First-principles data

| Crystal | Space group | Method | Result |
|---|---|---|---|
| AgCuZrTe3 | C2/m | r2SCAN+rVV10 | field gradient Vzz (Zr) -3.32 ×10²¹ V/m²; field gradient's asymmetry (Zr) 0.02; quadrupole coupling size (Zr) 14.1 MHz; highest NQR line (Zr) 4.23 MHz |
| Ca5Au2Sb | I4/mcm | r2SCAN | field gradient Vzz (Sb) 0.76 ×10²¹ V/m²; field gradient's asymmetry (Sb) 0.00; quadrupole coupling size (Sb) 9.94 MHz; highest NQR line (Sb) 2.98 MHz |
| ScPd4In3 | I4/mmm | r2SCAN | field gradient Vzz (Sc) 0.49 ×10²¹ V/m²; field gradient's asymmetry (Sc) 0.00; quadrupole coupling size (Sc) 2.59 MHz; highest NQR line (Sc) 0.555 MHz; field gradient Vzz (Pd) 2.24 ×10²¹ V/m²; field gradient's asymmetry (Pd) 0.04 |
| TaNb2Ge | I-4 | r2SCAN | field gradient Vzz (Ta) -15.4 ×10²¹ V/m²; field gradient's asymmetry (Ta) 0.57; quadrupole coupling size (Ta) 1183 MHz; highest NQR line (Ta) 245 MHz; field gradient Vzz (Ge) 6.63 ×10²¹ V/m²; field gradient's asymmetry (Ge) 0.35 |
| VNi6Sn | P4/mmm | r2SCAN | field gradient Vzz (V) 0.34 ×10²¹ V/m²; field gradient's asymmetry (V) 0.00; quadrupole coupling size (V) 0.421 MHz; highest NQR line (V) 0.090 MHz; field gradient Vzz (Sn) 1.66 ×10²¹ V/m²; field gradient's asymmetry (Sn) 0.00 |
| Ba3PbBi6Se13 | P21/m | r2SCAN+rVV10 | field gradient Vzz (Pb) 3.48 ×10²¹ V/m²; field gradient's asymmetry (Pb) 0.16 |
| SrLaCuTe2S | Cmcm | r2SCAN+rVV10 | field gradient Vzz (Sr) 1.63 ×10²¹ V/m²; field gradient's asymmetry (Sr) 0.97; quadrupole coupling size (Sr) 12.0 MHz; highest NQR line (Sr) 1.85 MHz; field gradient Vzz (La) -4.99 ×10²¹ V/m²; field gradient's asymmetry (La) 0.14 |
| ZrIn2Sb | P4mm | r2SCAN | field gradient Vzz (Zr) 1.11 ×10²¹ V/m²; field gradient's asymmetry (Zr) 0.00; quadrupole coupling size (Zr) 4.72 MHz; highest NQR line (Zr) 1.42 MHz; field gradient Vzz (Sb) 21.3 ×10²¹ V/m²; field gradient's asymmetry (Sb) 0.00 |
| MnFe3B4 | Pmm2 | r2SCAN | field gradient Vzz (Mn) 0.58 ×10²¹ V/m²; field gradient's asymmetry (Mn) 0.08; quadrupole coupling size (Mn) 4.63 MHz; highest NQR line (Mn) 1.39 MHz |
| tau-Nb2Co21B6 | - | r2SCAN | field gradient Vzz (Nb) 0.00 ×10²¹ V/m²; field gradient Vzz (B) 0.35 ×10²¹ V/m²; field gradient's asymmetry (B) 0.00; quadrupole coupling size (B) 0.345 MHz; highest NQR line (B) 0.173 MHz |
| TlMnVF6 | C2 | r2SCAN+U | field gradient Vzz (V) 7.61 ×10²¹ V/m²; field gradient's asymmetry (V) 0.61; quadrupole coupling size (V) 9.57 MHz; highest NQR line (V) 1.97 MHz |
| MgInGaSe4 | I-4 | r2SCAN+rVV10 | field gradient Vzz (Mg) 0.038 ×10²¹ V/m²; field gradient's asymmetry (Mg) 0.00; quadrupole coupling size (Mg) 0.183 MHz; highest NQR line (Mg) 0.055 MHz; field gradient Vzz (In) -0.034 ×10²¹ V/m²; field gradient's asymmetry (In) 0.00 |
| Ba2MnTe3 | Cmcm | r2SCAN+rVV10 | field gradient Vzz (Mn) -2.59 ×10²¹ V/m²; field gradient's asymmetry (Mn) 0.47; quadrupole coupling size (Mn) 20.7 MHz; highest NQR line (Mn) 5.97 MHz |
| BiMgS2Cl | C2/m | r2SCAN | field gradient Vzz (Bi) -31.5 ×10²¹ V/m²; field gradient's asymmetry (Bi) 0.21; quadrupole coupling size (Bi) 321 MHz; highest NQR line (Bi) 53.3 MHz; field gradient Vzz (Cl) -4.95 ×10²¹ V/m²; field gradient's asymmetry (Cl) 0.64 |
| TlHg2AlCl4 | P1 | r2SCAN+rVV10 | field gradient Vzz (Tl) -16.0 ×10²¹ V/m²; field gradient's asymmetry (Tl) 0.56; field gradient Vzz (Al) 0.56 ×10²¹ V/m²; field gradient's asymmetry (Al) 0.50; quadrupole coupling size (Al) 1.99 MHz; highest NQR line (Al) 0.571 MHz |
| CsMgZnCl5 | C2/c | r2SCAN+rVV10 | field gradient Vzz (Cs) 6.92 ×10²¹ V/m²; field gradient's asymmetry (Cs) 0.16; quadrupole coupling size (Cs) 0.574 MHz; highest NQR line (Cs) 0.123 MHz; field gradient Vzz (Mg) -1.80 ×10²¹ V/m²; field gradient's asymmetry (Mg) 0.96 |
| KLiSiP2 | C2/m | r2SCAN | field gradient Vzz (K) 2.72 ×10²¹ V/m²; field gradient's asymmetry (K) 0.66; quadrupole coupling size (K) 3.96 MHz; highest NQR line (K) 2.12 MHz; field gradient Vzz (Li) -0.083 ×10²¹ V/m²; field gradient's asymmetry (Li) 0.08 |
| AlHCl4 | C2/c | r2SCAN+rVV10 | field gradient Vzz (Al) -0.62 ×10²¹ V/m²; field gradient's asymmetry (Al) 0.04; quadrupole coupling size (Al) 2.19 MHz; highest NQR line (Al) 0.657 MHz; field gradient Vzz (H) 0.52 ×10²¹ V/m²; field gradient's asymmetry (H) 0.08 |
| Ba2PdAuBi2 | P-6m2 | r2SCAN+rVV10 | field gradient Vzz (Ba) -1.82 ×10²¹ V/m²; field gradient's asymmetry (Ba) 0.00; quadrupole coupling size (Ba) 10.4 MHz; highest NQR line (Ba) 5.19 MHz; field gradient Vzz (Pd) 3.43 ×10²¹ V/m²; field gradient's asymmetry (Pd) 0.00 |
| FrAgMgS2 | Cmme | r2SCAN+rVV10 | field gradient Vzz (Fr) -0.83 ×10²¹ V/m²; field gradient's asymmetry (Fr) 0.66; field gradient Vzz (Ag) -22.9 ×10²¹ V/m²; field gradient's asymmetry (Ag) 0.34; field gradient Vzz (Mg) 0.92 ×10²¹ V/m²; field gradient's asymmetry (Mg) 0.45 |
| CsReCl6 | R-3 | r2SCAN+rVV10 | field gradient Vzz (Cs) -1.67 ×10²¹ V/m²; field gradient's asymmetry (Cs) 0.00; quadrupole coupling size (Cs) 0.139 MHz; highest NQR line (Cs) 0.030 MHz; field gradient Vzz (Re) -10.9 ×10²¹ V/m²; field gradient's asymmetry (Re) 0.00 |
| hafnyl sulfate | Pnma | r2SCAN | field gradient Vzz (Hf) 16.5 ×10²¹ V/m²; field gradient's asymmetry (Hf) 0.40; quadrupole coupling size (Hf) 1346 MHz; highest NQR line (Hf) 284 MHz; field gradient Vzz (S) -1.12 ×10²¹ V/m²; field gradient's asymmetry (S) 0.94 |
| lanthanum tritelluride | Cmcm | r2SCAN+rVV10 | field gradient Vzz (La) 2.40 ×10²¹ V/m²; field gradient's asymmetry (La) 0.03; quadrupole coupling size (La) 12.0 MHz; highest NQR line (La) 2.56 MHz |
| tetragonal lithium metaborate | - | r2SCAN | field gradient Vzz (Li) 0.22 ×10²¹ V/m²; field gradient's asymmetry (Li) 0.00; quadrupole coupling size (Li) 0.208 MHz; highest NQR line (Li) 0.104 MHz; field gradient Vzz (B) 0.012 ×10²¹ V/m²; field gradient's asymmetry (B) 0.00 |
| Sr2Au4GeSi3 | P-4m2 | r2SCAN | field gradient Vzz (Sr) 2.13 ×10²¹ V/m²; field gradient's asymmetry (Sr) 0.17; quadrupole coupling size (Sr) 15.7 MHz; highest NQR line (Sr) 2.62 MHz; field gradient Vzz (Ge) -8.93 ×10²¹ V/m²; field gradient's asymmetry (Ge) 0.00 |
| K2SrNp2O7 | I4/mmm | r2SCAN+U | field gradient Vzz (K) -1.30 ×10²¹ V/m²; field gradient's asymmetry (K) 0.02; quadrupole coupling size (K) 1.89 MHz; highest NQR line (K) 0.946 MHz; field gradient Vzz (Sr) -0.62 ×10²¹ V/m²; field gradient's asymmetry (Sr) 0.11 |
| Ba3Au4 | R-3 | r2SCAN | field gradient Vzz (Ba) -4.48 ×10²¹ V/m²; field gradient's asymmetry (Ba) 0.85; quadrupole coupling size (Ba) 25.6 MHz; highest NQR line (Ba) 14.2 MHz |
| CaTiPt2 | P4/mmm | r2SCAN | field gradient Vzz (Ca) -3.62 ×10²¹ V/m²; field gradient's asymmetry (Ca) 0.00; quadrupole coupling size (Ca) 3.57 MHz; highest NQR line (Ca) 0.765 MHz; field gradient Vzz (Ti) 1.87 ×10²¹ V/m²; field gradient's asymmetry (Ti) 0.00 |
| Cs2Ba3Cu2Sb2S10 | C2/m | r2SCAN+rVV10 | field gradient Vzz (Cs) -5.05 ×10²¹ V/m²; field gradient's asymmetry (Cs) 0.27; quadrupole coupling size (Cs) 0.419 MHz; highest NQR line (Cs) 0.089 MHz; field gradient Vzz (Cu) -2.54 ×10²¹ V/m²; field gradient's asymmetry (Cu) 0.98 |
| CaLaCuSe3 | Pnma | r2SCAN+rVV10 | field gradient Vzz (Ca) 1.06 ×10²¹ V/m²; field gradient's asymmetry (Ca) 0.91; quadrupole coupling size (Ca) 1.04 MHz; highest NQR line (Ca) 0.204 MHz; field gradient Vzz (La) -4.13 ×10²¹ V/m²; field gradient's asymmetry (La) 0.44 |
| Cs4HClF2 | P2/m | r2SCAN+rVV10 | field gradient Vzz (H) 0.024 ×10²¹ V/m²; field gradient's asymmetry (H) 0.45; quadrupole coupling size (H) 0.0017 MHz; highest NQR line (H) 0.0014 MHz; field gradient Vzz (Cl) 0.44 ×10²¹ V/m²; field gradient's asymmetry (Cl) 0.22 |
| AcRePO | P4/nmm | r2SCAN | field gradient Vzz (P) -3.32 ×10²¹ V/m²; field gradient's asymmetry (P) 0.00; field gradient Vzz (O) 1.43 ×10²¹ V/m²; field gradient's asymmetry (O) 0.00; quadrupole coupling size (O) 0.888 MHz; highest NQR line (O) 0.266 MHz |